Calculated properties

When K2CoF6 in Fm-3m is calculated with r2SCAN, the enthalpy of formation is -2.5 eV per atom.
We ran r²SCAN+rVV10 on Ba5Sb4 in Cmce and found that its enthalpy of formation is -1.3 eV per atom.
When TlBa2LaCu2O7 in No. 25 is calculated with r²SCAN+U, the enthalpy of formation is -2.1 eV per atom.
We ran r2SCAN on LiBa3Pu2O9 in Cm and found that its enthalpy of formation is -3.0 eV per atom.
When Pt9GaSn2 in No. 123 is calculated with r2SCAN, the enthalpy of formation is -0.4 eV per atom.
When Fe4Ir in No. 166 is calculated with r2SCAN, the enthalpy of formation is -0.1 eV per atom.
When Y3Pt4Ge2 in C2/m is calculated with r2SCAN, the enthalpy of formation is -1.2 eV per atom.
We ran r2SCAN on La2Nb2O5Se2 in No. 139 and found that its enthalpy of formation is -2.8 eV per atom.
When CaAg3Ga2 in P6/mmm is calculated with PET-OMat-S (machine-learned potential), the enthalpy of formation is -0.2 eV per atom.
We ran r2SCAN on K2Ba2SCl4 in No. 25 and found that its enthalpy of formation is -2.5 eV per atom.
We ran r²SCAN+rVV10 on Rb3La2NpS6 in No. 12 and found that its enthalpy of formation is -2.1 eV per atom.
We ran r2SCAN on SrSi2O5 in No. 64 and found that its enthalpy of formation is -3.1 eV per atom.
We ran r2SCAN on CaScZn4 in No. 216 and found that its enthalpy of formation is -0.3 eV per atom.
We ran r²SCAN+rVV10 on Cs2AgPuCl6 in No. 225 and found that its enthalpy of formation is -2.1 eV per atom.
When NbTiSiGe3 in C2 is calculated with HSE06 (remark: doubtful: it includes the strain energy of another functional's geometry), the enthalpy of formation is -0.5 eV per atom.
We ran r2SCAN on LiBe in No. 227 and found that its enthalpy of formation is 0.2 eV per atom.